Simulation summary

With DFT-r2SCAN, we obtain for LaYPt2Si2 (lanthanum yttrium platinum silicide) [No. 164] an electrons per atom (filled shells, Pt 5d) of 8.9, a band centre from the Fermi level (filled shells, Pt 5d) of -3.82 eV, an electrons per atom (filled shells, Si 3p) of 3.0 and a band centre from the Fermi level (filled shells, Si 3p) of -2.93 eV.
Calculations on C28H28CuN2O8 [P-1] with r2SCAN+rVV10 yield an electrons per atom (filled shells, N 2p) of 3.2, a band centre from the valence band top (filled shells, N 2p) of -5.22 eV, an electrons per atom (filled shells, H 1s) of 0.6, a band centre from the valence band top (filled shells, H 1s) of -6.08 eV, an electrons per atom (filled shells, Cu 3d) of 9.3 and a band centre from the valence band top (filled shells, Cu 3d) of -2.45 eV.
With r2SCAN+rVV10, we obtain for Ba3Sr3Bi2N2 (barium strontium bismuth nitride) [No. 194] an electrons per atom (filled shells, N 2p) of 4.8 and a band centre from the valence band top (filled shells, N 2p) of -1.23 eV.
With DFT-r2SCAN, we obtain for Mg2Pd2Zn3 [C2/m] an electrons per atom (filled shells, Pd 4d) of 9.6, a band centre from the Fermi level (filled shells, Pd 4d) of -3.37 eV, an electrons per atom (filled shells, Zn 3d) of 10 and a band centre from the Fermi level (filled shells, Zn 3d) of -7.63 eV.
With DFT-r2SCAN, we obtain for the Mg-Au-In compound MgAu3In5 [No. 15] an electrons per atom (filled shells, Au 5d) of 9.6, a band centre from the Fermi level (filled shells, Au 5d) of -5.34 eV, an electrons per atom (filled shells, In 5s) of 1.3, a band centre from the Fermi level (filled shells, In 5s) of -5.62 eV, an electrons per atom (filled shells, In 5p) of 2.2 and a band centre from the Fermi level (filled shells, In 5p) of -3.41 eV.
With r2SCAN+rVV10, we obtain for Sr4SbPO [No. 107] an electrons per atom (filled shells, O 2p) of 5.4 and a band centre from the valence band top (filled shells, O 2p) of -3.05 eV.
Calculations on BaCuRuF7 (barium copper ruthenium fluoride) [No. 9] with DFT-r2SCAN yield an electrons per atom (filled shells, F 2p) of 5.7 and a band centre from the valence band top (filled shells, F 2p) of -5.21 eV.
Calculations on PrCu2Si2 (praseodymium copper silicide) [No. 139] with DFT-r2SCAN yield an electrons per atom (filled shells, Pr 5d) of 2.5, a band centre from the Fermi level (filled shells, Pr 5d) of -2.80 eV, an electrons per atom (filled shells, Cu 3d) of 9.7, a band centre from the Fermi level (filled shells, Cu 3d) of -3.68 eV, an electrons per atom (filled shells, Si 3p) of 3.1 and a band centre from the Fermi level (filled shells, Si 3p) of -3.34 eV.
Calculations on Sc2Mo4Si5 (scandium molybdenum silicide) [No. 72] with DFT-r2SCAN yield an electrons per atom (filled shells, Sc 3d) of 2.0, a band centre from the Fermi level (filled shells, Sc 3d) of -2.33 eV, an electrons per atom (filled shells, Mo 4d) of 5.5, a band centre from the Fermi level (filled shells, Mo 4d) of -2.76 eV, an electrons per atom (filled shells, Si 3p) of 2.8 and a band centre from the Fermi level (filled shells, Si 3p) of -3.79 eV.
Calculations on AgTe2Se [No. 107] with r2SCAN+rVV10 yield an electrons per atom (filled shells, Se 4p) of 4.3 and a band centre from the Fermi level (filled shells, Se 4p) of -3.67 eV.
Calculations on Na4U3TiN8 (sodium uranium titanium nitride) [No. 5] with DFT-r2SCAN yield an electrons per atom (filled shells, N 2p) of 3.9 and a band centre from the valence band top (filled shells, N 2p) of -3.03 eV.
With r2SCAN+rVV10, we obtain for C14H11NO4S [P-1] an electrons per atom (filled shells, N 2p) of 3.6, a band centre from the valence band top (filled shells, N 2p) of -3.82 eV, an electrons per atom (filled shells, S 3p) of 1.6 and a band centre from the valence band top (filled shells, S 3p) of -7.75 eV.
Calculations on Sr2Pd6Ge (strontium palladium germanide) [No. 164] with DFT-r2SCAN yield an electrons per atom (filled shells, Pd 4d) of 9.5, a band centre from the Fermi level (filled shells, Pd 4d) of -2.64 eV, an electrons per atom (filled shells, Ge 4s) of 1.5, a band centre from the Fermi level (filled shells, Ge 4s) of -9.18 eV, an electrons per atom (filled shells, Ge 4p) of 2.7 and a band centre from the Fermi level (filled shells, Ge 4p) of -4.00 eV.
Calculations on Ba2RhIrN2 (barium rhodium iridium nitride) [No. 47] with DFT-r2SCAN yield an electrons per atom (filled shells, N 2p) of 4.2 and a band centre from the Fermi level (filled shells, N 2p) of -4.15 eV.
Calculations on Ni15AlSb4 (nickel aluminum antimonide) [No. 123] with DFT-r2SCAN yield an electrons per atom (filled shells, Sb 5p) of 3.5 and a band centre from the Fermi level (filled shells, Sb 5p) of -5.56 eV.
With DFT-r2SCAN, we obtain for BaSrCeBiO6 [No. 2] an electrons per atom (filled shells, Bi 6s) of 1.4, a band centre from the valence band top (filled shells, Bi 6s) of -9.26 eV, an electrons per atom (filled shells, Bi 6p) of 1.2, a band centre from the valence band top (filled shells, Bi 6p) of -4.69 eV, an electrons per atom (filled shells, O 2p) of 5.0 and a band centre from the valence band top (filled shells, O 2p) of -2.92 eV.
Calculations on PaPuMoO6 [P-31c] with r2SCAN+U yield an electrons per atom (filled shells, Pa 6d) of 1.6, a band centre from the valence band top (filled shells, Pa 6d) of -4.58 eV, an electrons per atom (filled shells, Pa 5f) of 1.5, a band centre from the valence band top (filled shells, Pa 5f) of -3.00 eV, an electrons per atom (filled shells, Pu 6d) of 1.3 and a band centre from the valence band top (filled shells, Pu 6d) of -4.25 eV.
With DFT-r2SCAN, we obtain for Ra2InRuO6 [Fm-3m] an electrons per atom (filled shells, In 5s) of 0.5, a band centre from the valence band top (filled shells, In 5s) of -6.28 eV, an electrons per atom (filled shells, In 5p) of 0.7, a band centre from the valence band top (filled shells, In 5p) of -4.58 eV, an electrons per atom (filled shells, Ru 4d) of 5.6 and a band centre from the valence band top (filled shells, Ru 4d) of -3.99 eV.
Calculations on Ag2ZnSnTe3S [Cm] with r2SCAN+rVV10 yield an electrons per atom (filled shells, Ag 4d) of 9.9, a band centre from the Fermi level (filled shells, Ag 4d) of -4.08 eV, an electrons per atom (filled shells, Zn 3d) of 10, a band centre from the Fermi level (filled shells, Zn 3d) of -7.45 eV, an electrons per atom (filled shells, Sn 5s) of 1.4 and a band centre from the Fermi level (filled shells, Sn 5s) of -8.58 eV.
Calculations on the Fe-Co-Al compound FeCo2Al3 [No. 123] with DFT-r2SCAN yield an electrons per atom (filled shells, Fe 3d) of 6.9, a band centre from the Fermi level (filled shells, Fe 3d) of -2.21 eV, an electrons per atom (filled shells, Co 3d) of 8.1, a band centre from the Fermi level (filled shells, Co 3d) of -2.04 eV, an electrons per atom (filled shells, Al 3p) of 2.4 and a band centre from the Fermi level (filled shells, Al 3p) of -4.30 eV.
With r2SCAN+rVV10, we obtain for Tl5PaS4 [C2/m] an electrons per atom (filled shells, S 3p) of 4.5 and a band centre from the Fermi level (filled shells, S 3p) of -3.87 eV.
Calculations on the Ta-Nb-Sn compound Ta5NbSn2 [No. 115] with DFT-r2SCAN yield an electrons per atom (filled shells, Ta 5d) of 4.1, a band centre from the Fermi level (filled shells, Ta 5d) of -1.88 eV, an electrons per atom (filled shells, Nb 4d) of 4.4, a band centre from the Fermi level (filled shells, Nb 4d) of -1.85 eV, an electrons per atom (filled shells, Sn 5s) of 1.2 and a band centre from the Fermi level (filled shells, Sn 5s) of -8.56 eV.
With DFT-r2SCAN, we obtain for Rh2GeP [No. 14] an electrons per atom (filled shells, Rh 4d) of 8.2, a band centre from the Fermi level (filled shells, Rh 4d) of -3.45 eV, an electrons per atom (filled shells, Ge 4s) of 1.4, a band centre from the Fermi level (filled shells, Ge 4s) of -9.35 eV, an electrons per atom (filled shells, Ge 4p) of 2.6 and a band centre from the Fermi level (filled shells, Ge 4p) of -4.14 eV.
Calculations on Ho2Fe2O7 (holmium iron oxide) [No. 227] with r2SCAN+U yield an electrons per atom (filled shells, Ho 5d) of 1.1, a band centre from the Fermi level (filled shells, Ho 5d) of -3.53 eV, an electrons per atom (filled shells, Fe 3d) of 5.6, a band centre from the Fermi level (filled shells, Fe 3d) of -6.19 eV, an electrons per atom (filled shells, O 2p) of 4.9 and a band centre from the Fermi level (filled shells, O 2p) of -3.01 eV.